r2SCAN + spin-orbit coupling run on triclinic AlAs₂O₇Rb [P1̄, triclinic], mobile electrons finished: Seebeck coefficient at 300 K (doping 1e+18 per cm³) = -403 μV/K, Seebeck coefficient at 300 K (doping 1e+19 per cm³) = -212 μV/K, Seebeck coefficient at 300 K (doping 1e+20 per cm³) = -68 μV/K
HSE06 + spin-orbit coupling run on tetragonal Ba₄BiOP [I4mm, tetragonal], mobile electrons finished: Seebeck coefficient at 300 K (doping 1e+18 per cm³) = -343 μV/K, Seebeck coefficient at 300 K (doping 1e+19 per cm³) = -161 μV/K, Seebeck coefficient at 300 K (doping 1e+20 per cm³) = -52 μV/K
r2SCAN + spin-orbit coupling run on RbCu2Br3 [Cmcm], electrons finished: Seebeck coefficient at 300 K (doping 1e+18 per cm³) = -351 μV/K, Seebeck coefficient at 300 K (doping 1e+19 per cm³) = -166 μV/K, Seebeck coefficient at 300 K (doping 1e+20 per cm³) = -47 μV/K
r2SCAN + spin-orbit coupling run on hexagonal Mg₉Si₅ [P6₃/m, hexagonal], mobile electrons (remark: The undoped crystal's own electrons and holes change the coefficient by 10 μV/K or more up to 10¹⁹ per cm³ at 300 K, up to 10²⁰ at 600 K and up to 10²⁰ at 900 K, and the second set's often at heavier doping and lower temperature too. Those values hang on the gap, and on giving electrons and holes the same relaxation time. r2SCAN usually makes a gap too narrow. HSE06 gives these bands a gap of 0.17 eV) finished: Seebeck coefficient at 300 K (doping 1e+18 per cm³) = -84 μV/K, Seebeck coefficient at 300 K (doping 1e+19 per cm³) = -205 μV/K, Seebeck coefficient at 300 K (doping 1e+20 per cm³) = -110 μV/K, Seebeck coefficient at 300 K (doping 1e+21 per cm³) = -27 μV/K